DFT results

crystal & space group & theory & result \\
\hline
intermetallic La5Cu2Au3Al15 & I4mm, tetragonal & r2SCAN & plasma frequency 3.92 eV; rms Fermi velocity 6.96 ×10⁵ m/s; resistivity times mean free path 23.8 ×10⁻¹⁶ Ω m²; lowest plasma frequency 3.36 eV; highest plasma frequency 4.17 eV; resistivity times mean free path along best axis 21.1 ×10⁻¹⁶ Ω m² \\
Y6MnSn2 & P-62m & r2SCAN & plasma frequency 1.65 eV; rms Fermi velocity 2.24 ×10⁵ m/s; resistivity times mean free path 43.9 ×10⁻¹⁶ Ω m²; lowest plasma frequency 1.14 eV; highest plasma frequency 2.35 eV; resistivity times mean free path along best axis 22.9 ×10⁻¹⁶ Ω m² \\
intermetallic Ni7Cu4Zn & P-1, triclinic & r2SCAN & plasma frequency 5.00 eV; rms Fermi velocity 3.35 ×10⁵ m/s; resistivity times mean free path 10.0 ×10⁻¹⁶ Ω m²; lowest plasma frequency 4.83 eV; highest plasma frequency 5.27 eV; resistivity times mean free path along best axis 8.49 ×10⁻¹⁶ Ω m² \\
intermetallic LiPd2Tl & I4/mmm, tetragonal & r2SCAN & plasma frequency 6.58 eV; rms Fermi velocity 10.7 ×10⁵ m/s; resistivity times mean free path 12.3 ×10⁻¹⁶ Ω m²; lowest plasma frequency 5.48 eV; highest plasma frequency 8.37 eV; resistivity times mean free path along best axis 7.77 ×10⁻¹⁶ Ω m² \\
yttrium palladium indium germanide (Y2Pd4InGe3) & P-4m2, tetragonal & r2SCAN & plasma frequency 4.91 eV; rms Fermi velocity 6.01 ×10⁵ m/s; resistivity times mean free path 12.8 ×10⁻¹⁶ Ω m²; lowest plasma frequency 4.58 eV; highest plasma frequency 5.07 eV; resistivity times mean free path along best axis 11.7 ×10⁻¹⁶ Ω m² \\
intermetallic La2Cu3AuSn4 & P-4m2, tetragonal & r2SCAN & plasma frequency 4.06 eV; rms Fermi velocity 6.04 ×10⁵ m/s; resistivity times mean free path 19.2 ×10⁻¹⁶ Ω m²; lowest plasma frequency 3.60 eV; highest plasma frequency 4.27 eV; resistivity times mean free path along best axis 17.3 ×10⁻¹⁶ Ω m² \\
intermetallic Mg2AgIn & P4/mmm, tetragonal & r2SCAN & plasma frequency 7.92 eV; rms Fermi velocity 12.6 ×10⁵ m/s; resistivity times mean free path 10.1 ×10⁻¹⁶ Ω m²; lowest plasma frequency 7.55 eV; highest plasma frequency 8.62 eV; resistivity times mean free path along best axis 8.73 ×10⁻¹⁶ Ω m² \\
cesium rubidium copper chloride (CsRb2Cu2Cl6) & C2/m, monoclinic & r2SCAN+U+rVV10 & plasma frequency 0.77 eV; rms Fermi velocity 1.15 ×10⁵ m/s; resistivity times mean free path 101 ×10⁻¹⁶ Ω m²; lowest plasma frequency 0.06 eV; highest plasma frequency 1.33 eV; resistivity times mean free path along best axis 34.1 ×10⁻¹⁶ Ω m² \\
yttrium indium silicide (Y2InSi2) & Pbam, orthorhombic & r2SCAN & plasma frequency 2.97 eV; rms Fermi velocity 4.97 ×10⁵ m/s; resistivity times mean free path 28.8 ×10⁻¹⁶ Ω m²; lowest plasma frequency 2.74 eV; highest plasma frequency 3.28 eV; resistivity times mean free path along best axis 21.5 ×10⁻¹⁶ Ω m² \\
Cu4CrS4 & I-42m & r2SCAN & plasma frequency 0.99 eV; rms Fermi velocity 1.55 ×10⁵ m/s; resistivity times mean free path 83.3 ×10⁻¹⁶ Ω m²; lowest plasma frequency 0.69 eV; highest plasma frequency 1.11 eV; resistivity times mean free path along best axis 68.9 ×10⁻¹⁶ Ω m² \\
palladium indium silicide (Pd2InSi) & Pmmn, orthorhombic & r2SCAN & plasma frequency 5.62 eV; rms Fermi velocity 8.68 ×10⁵ m/s; resistivity times mean free path 14.1 ×10⁻¹⁶ Ω m²; lowest plasma frequency 4.72 eV; highest plasma frequency 6.26 eV; resistivity times mean free path along best axis 12.2 ×10⁻¹⁶ Ω m² \\
intermetallic CrZn2Ga & P4/mmm, tetragonal & r2SCAN & plasma frequency 4.16 eV; rms Fermi velocity 5.86 ×10⁵ m/s; resistivity times mean free path 17.6 ×10⁻¹⁶ Ω m²; lowest plasma frequency 4.01 eV; highest plasma frequency 4.24 eV; resistivity times mean free path along best axis 16.7 ×10⁻¹⁶ Ω m² \\
Sc8P3NS4 & R-3m, rhombohedral & r2SCAN & plasma frequency 3.74 eV; rms Fermi velocity 5.20 ×10⁵ m/s; resistivity times mean free path 19.4 ×10⁻¹⁶ Ω m²; lowest plasma frequency 3.33 eV; highest plasma frequency 3.93 eV; resistivity times mean free path along best axis 17.8 ×10⁻¹⁶ Ω m² \\
intermetallic CaMgAuAl & Amm2, orthorhombic & r2SCAN & plasma frequency 4.05 eV; rms Fermi velocity 6.27 ×10⁵ m/s; resistivity times mean free path 20.0 ×10⁻¹⁶ Ω m²; lowest plasma frequency 3.58 eV; highest plasma frequency 4.40 eV; resistivity times mean free path along best axis 17.3 ×10⁻¹⁶ Ω m² \\
Am5V2O12 & C2/m & r2SCAN+U & plasma frequency 0.58 eV; rms Fermi velocity 0.62 ×10⁵ m/s; resistivity times mean free path 97.8 ×10⁻¹⁶ Ω m²; lowest plasma frequency 0.40 eV; highest plasma frequency 0.75 eV; resistivity times mean free path along best axis 67.2 ×10⁻¹⁶ Ω m² \\
intermetallic YbCd & Pm-3m, cubic & r2SCAN & plasma frequency 4.52 eV; rms Fermi velocity 4.39 ×10⁵ m/s; resistivity times mean free path 12.2 ×10⁻¹⁶ Ω m² \\
Cs3Eu4Cl12 & Im-3 & r2SCAN+rVV10 & plasma frequency 0.24 eV; rms Fermi velocity 0.24 ×10⁵ m/s; resistivity times mean free path 217 ×10⁻¹⁶ Ω m²; spin polarisation of current 100 % \\
intermetallic Zn3In4 & P6/mmm, hexagonal & r2SCAN & plasma frequency 8.14 eV; rms Fermi velocity 12.9 ×10⁵ m/s; resistivity times mean free path 10.2 ×10⁻¹⁶ Ω m²; lowest plasma frequency 8.02 eV; highest plasma frequency 8.38 eV; resistivity times mean free path along best axis 10.0 ×10⁻¹⁶ Ω m² \\
tin vanadium telluride (SnV4Te8) & F-43m, cubic & r2SCAN+rVV10 & plasma frequency 1.07 eV; rms Fermi velocity 1.68 ×10⁵ m/s; resistivity times mean free path 151 ×10⁻¹⁶ Ω m²; spin polarisation of current -68 % \\
Zr4Co3Ga16 & P4/mmm & r2SCAN & plasma frequency 3.24 eV; rms Fermi velocity 4.28 ×10⁵ m/s; resistivity times mean free path 21.4 ×10⁻¹⁶ Ω m²; lowest plasma frequency 2.33 eV; highest plasma frequency 3.61 eV; resistivity times mean free path along best axis 17.4 ×10⁻¹⁶ Ω m² \\
intermetallic Fe2NiCu & P4mm, tetragonal & r2SCAN & plasma frequency 6.26 eV; rms Fermi velocity 5.06 ×10⁵ m/s; resistivity times mean free path 8.30 ×10⁻¹⁶ Ω m²; lowest plasma frequency 5.99 eV; highest plasma frequency 6.39 eV; resistivity times mean free path along best axis 7.37 ×10⁻¹⁶ Ω m² \\
intermetallic La2PdGa3 & P6_3/mmc, hexagonal & r2SCAN & plasma frequency 3.58 eV; rms Fermi velocity 4.83 ×10⁵ m/s; resistivity times mean free path 20.6 ×10⁻¹⁶ Ω m²; lowest plasma frequency 3.39 eV; highest plasma frequency 3.93 eV; resistivity times mean free path along best axis 14.3 ×10⁻¹⁶ Ω m² \\
intermetallic Ta5Nb6Pt & Immm, orthorhombic & r2SCAN & plasma frequency 5.61 eV; rms Fermi velocity 4.81 ×10⁵ m/s; resistivity times mean free path 8.13 ×10⁻¹⁶ Ω m²; lowest plasma frequency 5.06 eV; highest plasma frequency 6.51 eV; resistivity times mean free path along best axis 6.41 ×10⁻¹⁶ Ω m² \\
Zr4SnC2Bi & P-6m2 & r2SCAN & plasma frequency 5.08 eV; rms Fermi velocity 6.46 ×10⁵ m/s; resistivity times mean free path 12.8 ×10⁻¹⁶ Ω m²; lowest plasma frequency 2.41 eV; highest plasma frequency 5.98 eV; resistivity times mean free path along best axis 9.36 ×10⁻¹⁶ Ω m² \\